Simulation summary

With r2SCAN+rVV10, we obtain for tetragonal Br3 Co1 Rb1 in No. 140 a computed energy gap of 1.39 eV.
Calculations on tetragonal N1 Pt1 Sr1 in No. 131 with r2SCAN+rVV10 yield a computed energy gap of 0.00 eV.
With r2SCAN0, we obtain for cubic Li2 Na1 Sb1 in No. 225 a computed energy gap of 2.27 eV.
With DD-r2SCANH with spin-orbit coupling, we obtain for trigonal Ba1 F6 Pb2 in No. 164 a computed energy gap of 7.51 eV.
With r2SCAN+rVV10, we obtain for rhombohedral cesium tin trichloride (CsSnCl3) in No. 160 a computed energy gap of 1.37 eV. In experiments on CsSnCl3 (phase not stated), the optical gap is 2.88 eV (optical transmission).
With PBE, we obtain for wurtzite zinc oxide in No. 186 a computed energy gap of 0.88 eV. As measured, it has a band gap of 3.44 eV (0 K, direct).
With PW91, we obtain for cubic perovskite CsCdF3 in Pm-3m a computed energy gap of 3.25 eV.
Calculations on rhombohedral N2 Na1 Ta1 in No. 166 with HSE06 yield a computed energy gap of 2.24 eV.
Calculations on triclinic Cl1 I3 Th1 in No. 2 with r2SCAN+rVV10 yield a computed energy gap of 2.53 eV.
With HSE06, we obtain for orthorhombic Cl9 P1 Te1 in No. 46 a computed energy gap of 2.88 eV.
With LAK, we obtain for α-cristobalite SiO2 in P41212 a computed energy gap of 6.19 eV. Experiment gives SiO2 (phase not stated) a band gap of 9.0 eV (300 K).
Calculations on cubic Cu4 Mg1 Tm1 in No. 216 with r2SCAN (remark: 4f levels left out) yield a computed energy gap of 0.00 eV.